{"formula": "CaRuF₆ (calcium ruthenium fluoride)", "sg": "C2/m, no. 12", "case": "ruthenium-99 Mössbauer spectra", "xc": "r2SCAN+rVV10", "isomer shift (IS) at the Ru site relative to Ru metal [mm/s]": -0.31, "Ru quadrupole interaction eQV_zz [mm/s]": 1.68, "Vzz at the Ru nucleus [×10²¹ V/m²]": 21.7, "asymmetry parameter η of the Ru EFG tensor": 0.09}
{"formula": "Ta-Ru-Rh compound Ta₂RuRh", "sg": "C2/m, no. 12", "case": "ruthenium-99 Mössbauer spectra", "xc": "r2SCAN", "isomer shift (IS) at the Ru site relative to Ru metal [mm/s]": 0.03, "Ru quadrupole interaction eQV_zz [mm/s]": -0.24, "Vzz at the Ru nucleus [×10²¹ V/m²]": -3.12, "asymmetry parameter η of the Ru EFG tensor": 0.87}
{"formula": "Ca3Ru2Ge7", "sg": "Cmmm", "case": "99Ru Mössbauer spectrum", "xc": "r2SCAN", "isomer shift (IS) at the Ru site relative to Ru metal [mm/s]": -0.30, "Ru quadrupole interaction eQV_zz [mm/s]": -0.32, "Vzz at the Ru nucleus [×10²¹ V/m²]": -4.13, "asymmetry parameter η of the Ru EFG tensor": 0.27}